With r2SCAN, we obtain for PtPdScCa (#216) (remark: metallic, and in good metals electrons carry most of the heat) a bulk over shear modulus of 3.21, a longitudinal sound speed of 4.11 km/s, a transverse sound speed of 1.93 km/s, a mean sound speed of 2.17 km/s, a Debye temperature of 242 K and a minimum lattice thermal conductivity of 0.62 W/(m K).
With r2SCAN, we obtain for TaGd3O7 (#62) a bulk over shear modulus of 1.74, a longitudinal sound speed of 5.33 km/s, a transverse sound speed of 3.04 km/s, a mean sound speed of 3.38 km/s, a Debye temperature of 421 K and a minimum lattice thermal conductivity of 1.1 W/(m K).
Calculations on ε-TiH2 (I4/mmm) with r2SCAN (remark: metallic, and in good metals electrons carry most of the heat) yield a bulk over shear modulus of 6.23, a longitudinal sound speed of 6.81 km/s, a transverse sound speed of 2.48 km/s, a mean sound speed of 2.81 km/s, a Debye temperature of 436 K and a minimum lattice thermal conductivity of 1.8 W/(m K).
With r2SCAN, we obtain for Al3Pd2Ti3 (#71) (remark: metallic, and in good metals electrons carry most of the heat) a bulk over shear modulus of 2.23, a longitudinal sound speed of 6.02 km/s, a transverse sound speed of 3.19 km/s, a mean sound speed of 3.57 km/s, a Debye temperature of 425 K and a minimum lattice thermal conductivity of 1.1 W/(m K).
With r2SCAN+U, we obtain for MoSr3LiO6 (#15) a bulk over shear modulus of 2.04, a longitudinal sound speed of 5.81 km/s, a transverse sound speed of 3.16 km/s, a mean sound speed of 3.53 km/s, a Debye temperature of 437 K and a minimum lattice thermal conductivity of 1.2 W/(m K).
Calculations on BeCdGe2P4 (I-4) with r2SCAN yield a bulk over shear modulus of 1.59, a longitudinal sound speed of 6.06 km/s, a transverse sound speed of 3.55 km/s, a mean sound speed of 3.93 km/s, a Debye temperature of 432 K and a minimum lattice thermal conductivity of 1.0 W/(m K).
With r2SCAN, we obtain for SnNiPt2 (#123) (remark: metallic, and in good metals electrons carry most of the heat) a bulk over shear modulus of 2.61, a longitudinal sound speed of 4.48 km/s, a transverse sound speed of 2.26 km/s, a mean sound speed of 2.53 km/s, a Debye temperature of 304 K and a minimum lattice thermal conductivity of 0.82 W/(m K).
With r2SCAN+rVV10, we obtain for SnY6Te3Se2 (#12) (remark: metallic, and in good metals electrons carry most of the heat) a bulk over shear modulus of 1.79, a longitudinal sound speed of 4.48 km/s, a transverse sound speed of 2.54 km/s, a mean sound speed of 2.82 km/s, a Debye temperature of 278 K and a minimum lattice thermal conductivity of 0.58 W/(m K).
Calculations on AsSeS (#4) with r2SCAN+rVV10 yield a bulk over shear modulus of 2.54, a longitudinal sound speed of 2.25 km/s, a transverse sound speed of 1.14 km/s, a mean sound speed of 1.28 km/s, a Debye temperature of 128 K and a minimum lattice thermal conductivity of 0.28 W/(m K).
Calculations on InZn3Sc4 (#166) with r2SCAN (remark: metallic, and in good metals electrons carry most of the heat) yield a bulk over shear modulus of 1.78, a longitudinal sound speed of 5.15 km/s, a transverse sound speed of 2.92 km/s, a mean sound speed of 3.24 km/s, a Debye temperature of 359 K and a minimum lattice thermal conductivity of 0.84 W/(m K).
Calculations on Al5PdFeSr (#44) with r2SCAN (remark: metallic, and in good metals electrons carry most of the heat) yield a bulk over shear modulus of 1.53, a longitudinal sound speed of 5.67 km/s, a transverse sound speed of 3.35 km/s, a mean sound speed of 3.71 km/s, a Debye temperature of 417 K and a minimum lattice thermal conductivity of 0.98 W/(m K).
Calculations on Gd2ReO5 (P4/n) with r2SCAN yield a bulk over shear modulus of 2.16, a longitudinal sound speed of 5.05 km/s, a transverse sound speed of 2.70 km/s, a mean sound speed of 3.02 km/s, a Debye temperature of 381 K and a minimum lattice thermal conductivity of 1.0 W/(m K).
With r2SCAN, we obtain for GaZnCu2 (#59) (remark: metallic, and in good metals electrons carry most of the heat) a bulk over shear modulus of 2.31, a longitudinal sound speed of 4.90 km/s, a transverse sound speed of 2.56 km/s, a mean sound speed of 2.87 km/s, a Debye temperature of 365 K and a minimum lattice thermal conductivity of 1.0 W/(m K).
Calculations on PtSe (#84) with r2SCAN yield a bulk over shear modulus of 3.28, a longitudinal sound speed of 4.02 km/s, a transverse sound speed of 1.87 km/s, a mean sound speed of 2.11 km/s, a Debye temperature of 232 K and a minimum lattice thermal conductivity of 0.59 W/(m K).
With r2SCAN, we obtain for Ru6TaY5 (#71) (remark: metallic, and in good metals electrons carry most of the heat) a bulk over shear modulus of 2.24, a longitudinal sound speed of 4.88 km/s, a transverse sound speed of 2.58 km/s, a mean sound speed of 2.88 km/s, a Debye temperature of 323 K and a minimum lattice thermal conductivity of 0.79 W/(m K).
Calculations on ordered Sc0.125Ga0.875N (#8) with r2SCAN yield a bulk over shear modulus of 1.97, a longitudinal sound speed of 7.42 km/s, a transverse sound speed of 4.08 km/s, a mean sound speed of 4.55 km/s, a Debye temperature of 596 K and a minimum lattice thermal conductivity of 1.7 W/(m K).